First-principles data

With r2SCAN+U, we obtain for Ba3Cr2SbO9 (No. 40) a mean Bader basin volume (Ba) of 21.4 Å³, a mean Bader basin volume (Cr) of 7.3 Å³, a mean Bader basin volume (Sb) of 8.6 Å³ and a mean Bader basin volume (O) of 12.5 Å³.
With DFT-r2SCAN, we obtain for LaRhAuGa2 (No. 129) a mean Bader basin volume (La) of 21.9 Å³, a mean Bader basin volume (Rh) of 22.7 Å³, a mean Bader basin volume (Au) of 23.6 Å³ and a mean Bader basin volume (Ga) of 15.7 Å³.
Calculations on Ba2NiH4 (C2/c) with DFT-r2SCAN yield a mean Bader basin volume (Ba) of 29.6 Å³, a mean Bader basin volume (Ni) of 18.7 Å³ and a mean Bader basin volume (H) of 11.5 Å³.
With r2SCAN+rVV10, we obtain for C12H17ClN4O (No. 2) a mean Bader basin volume (C) of 7.6 Å³, a mean Bader basin volume (H) of 6.1 Å³, a mean Bader basin volume (O) of 17.1 Å³, a mean Bader basin volume (N) of 14.2 Å³ and a mean Bader basin volume (Cl) of 30.2 Å³.
With DFT-r2SCAN, we obtain for MnPd14Te (No. 38) a mean Bader basin volume (Mn) of 10.7 Å³, a mean Bader basin volume (Pd) of 15.5 Å³ and a mean Bader basin volume (Te) of 18.0 Å³.
Calculations on Rb2KRhF6 (I4/m) with DFT-r2SCAN yield a mean Bader basin volume (Rb) of 26.4 Å³, a mean Bader basin volume (K) of 17.5 Å³, a mean Bader basin volume (Rh) of 11.8 Å³ and a mean Bader basin volume (F) of 15.6 Å³.
With DFT-r2SCAN, we obtain for MgPd3Sn2 (C2/m) a mean Bader basin volume (Mg) of 6.6 Å³, a mean Bader basin volume (Pd) of 21.1 Å³ and a mean Bader basin volume (Sn) of 21.5 Å³.
With DFT-r2SCAN, we obtain for TiVPd4 (Pmmm) a mean Bader basin volume (Ti) of 9.8 Å³, a mean Bader basin volume (V) of 10.5 Å³ and a mean Bader basin volume (Pd) of 17.1 Å³.
Calculations on Mg4PdIn2 (Cmmm) with DFT-r2SCAN yield a mean Bader basin volume (Mg) of 7.7 Å³, a mean Bader basin volume (Pd) of 41.6 Å³ and a mean Bader basin volume (In) of 38.3 Å³.
With DFT-r2SCAN, we obtain for WRh2Pt4 (No. 12) a mean Bader basin volume (W) of 12.6 Å³, a mean Bader basin volume (Rh) of 13.8 Å³ and a mean Bader basin volume (Pt) of 15.9 Å³.
With r2SCAN+rVV10, we obtain for CsK2ScCl6 (No. 146) a mean Bader basin volume (Cs) of 38.8 Å³, a mean Bader basin volume (K) of 21.7 Å³, a mean Bader basin volume (Sc) of 9.7 Å³ and a mean Bader basin volume (Cl) of 36.1 Å³.
With DFT-r2SCAN, we obtain for Mg2Rh3In5 (No. 15) a mean Bader basin volume (Mg) of 7.1 Å³, a mean Bader basin volume (Rh) of 24.0 Å³ and a mean Bader basin volume (In) of 22.1 Å³.
Calculations on InNbF6 (No. 225) with DFT-r2SCAN yield a mean Bader basin volume (In) of 31.5 Å³, a mean Bader basin volume (Nb) of 8.5 Å³ and a mean Bader basin volume (F) of 17.3 Å³.
With r2SCAN+rVV10, we obtain for CuC4N10H10Br2 (No. 2) a mean Bader basin volume (Cu) of 11.3 Å³, a mean Bader basin volume (C) of 7.4 Å³, a mean Bader basin volume (N) of 12.3 Å³, a mean Bader basin volume (H) of 4.9 Å³ and a mean Bader basin volume (Br) of 35.5 Å³.
With r2SCAN+rVV10, we obtain for Rb2CuPS4 (No. 70) a mean Bader basin volume (Rb) of 29.1 Å³, a mean Bader basin volume (Cu) of 14.9 Å³, a mean Bader basin volume (P) of 10.1 Å³ and a mean Bader basin volume (S) of 31.7 Å³.
Calculations on HfPt3Zn2 (No. 164) with DFT-r2SCAN yield a mean Bader basin volume (Hf) of 11.8 Å³, a mean Bader basin volume (Pt) of 20.1 Å³ and a mean Bader basin volume (Zn) of 10.8 Å³.
With DFT-r2SCAN, we obtain for La2Fe14C (No. 136) a mean Bader basin volume (La) of 21.0 Å³, a mean Bader basin volume (Fe) of 13.2 Å³ and a mean Bader basin volume (C) of 10.8 Å³.
With DFT-r2SCAN, we obtain for La2Co (No. 2) a mean Bader basin volume (La) of 32.8 Å³ and a mean Bader basin volume (Co) of 21.5 Å³.
Calculations on BaLa4Ti4O15 (No. 158) with DFT-r2SCAN yield a mean Bader basin volume (Ba) of 20.7 Å³, a mean Bader basin volume (La) of 17.6 Å³, a mean Bader basin volume (Ti) of 6.9 Å³ and a mean Bader basin volume (O) of 12.4 Å³.
With DFT-r2SCAN, we obtain for Ba2Pd17 (No. 166) a mean Bader basin volume (Ba) of 23.0 Å³ and a mean Bader basin volume (Pd) of 17.0 Å³.
Calculations on Mg3Pd2CuIn3 (No. 189) with DFT-r2SCAN yield a mean Bader basin volume (Mg) of 6.3 Å³, a mean Bader basin volume (Pd) of 27.6 Å³, a mean Bader basin volume (Cu) of 18.1 Å³ and a mean Bader basin volume (In) of 24.1 Å³.
Calculations on Ca2Zn3Ga (No. 69) with DFT-r2SCAN yield a mean Bader basin volume (Ca) of 14.4 Å³, a mean Bader basin volume (Zn) of 24.0 Å³ and a mean Bader basin volume (Ga) of 27.4 Å³.
Calculations on Zr4Ti2Ga3C3 (C2/c) with DFT-r2SCAN yield a mean Bader basin volume (Zr) of 13.9 Å³, a mean Bader basin volume (Ti) of 9.8 Å³, a mean Bader basin volume (Ga) of 23.6 Å³ and a mean Bader basin volume (C) of 14.2 Å³.
With r2SCAN+rVV10, we obtain for NaLi2CeBi2 (No. 164) a mean Bader basin volume (Na) of 9.8 Å³, a mean Bader basin volume (Li) of 4.1 Å³, a mean Bader basin volume (Ce) of 24.8 Å³ and a mean Bader basin volume (Bi) of 54.4 Å³.
With DFT-r2SCAN, we obtain for Zr2CoCu (No. 225) a mean Bader basin volume (Zr) of 15.1 Å³, a mean Bader basin volume (Co) of 19.6 Å³ and a mean Bader basin volume (Cu) of 18.2 Å³.
With DFT-r2SCAN, we obtain for Pt4Cu3Si (No. 139) a mean Bader basin volume (Pt) of 17.1 Å³, a mean Bader basin volume (Cu) of 10.0 Å³ and a mean Bader basin volume (Si) of 9.0 Å³.
Calculations on Li8IrO6 (No. 148) with DFT-r2SCAN yield a mean Bader basin volume (Li) of 2.8 Å³, a mean Bader basin volume (Ir) of 12.7 Å³ and a mean Bader basin volume (O) of 15.0 Å³.
Calculations on Ni7Al12 (No. 2) with DFT-r2SCAN yield a mean Bader basin volume (Ni) of 21.7 Å³ and a mean Bader basin volume (Al) of 8.0 Å³.
Calculations on Ag2ZrF6 (No. 15) with DFT-r2SCAN yield a mean Bader basin volume (Ag) of 18.2 Å³, a mean Bader basin volume (Zr) of 9.2 Å³ and a mean Bader basin volume (F) of 12.1 Å³.
Calculations on Na6SrI8 (No. 225) with r2SCAN+rVV10 yield a mean Bader basin volume (Na) of 10.3 Å³, a mean Bader basin volume (Sr) of 19.9 Å³ and a mean Bader basin volume (I) of 55.7 Å³.
Calculations on Sr3Zn11 (No. 71) with DFT-r2SCAN yield a mean Bader basin volume (Sr) of 18.6 Å³ and a mean Bader basin volume (Zn) of 20.1 Å³.
Calculations on Ca3RhC4 (No. 12) with DFT-r2SCAN yield a mean Bader basin volume (Ca) of 13.4 Å³, a mean Bader basin volume (Rh) of 23.8 Å³ and a mean Bader basin volume (C) of 16.1 Å³.